| Formula | Symmetry | Functional | Remark | Magnetic moment [μB per formula unit] |
|---|---|---|---|---|
| A-site-ordered perovskite Ti₄Cu₃SrO₁₂ | - | r2SCAN+U | - | 0.00 |
| tetragonal Cu₂TiZr | #99 | DFT (PBEsol) | other calculations of this phase find no net moment | 0.95 |
| triclinic Cr₁₂Ni₈Tl₃Cs₅O₄₈ | #1 | r2SCAN+U | the magnetic order is undecided | 4.00 |
| rhombohedral Eu₆IO₁₂ | #148 | r2SCAN meta-GGA | - | 37.00 |
| Ru2MnGe | Fm-3m | vdW-DF2 | in its own antiferromagnetic order | 0.00 |
| TaSe2 | Ama2 | r2SCAN+D4 | - | 0.00 |
| monoclinic Ti₃Hf₂Si₄ | #14 | r2SCAN meta-GGA | - | 0.00 |
| trigonal Ta₃₂CdBa₇O₈₈ | #149 | r2SCAN meta-GGA | - | 0.00 |
| monoclinic GaFe₃B | #12 | r2SCAN meta-GGA | - | 0.00 |
| alpha-CoI₂ | - | HSE06 hybrid DFT | in its own antiferromagnetic order | 0.00 |
| HgIn2SnS6 | I41/amd | r2SCAN meta-GGA | - | 0.00 |
| monoclinic PtPd₆Fe₂ | #14 | r2SCAN meta-GGA | - | 8.88 |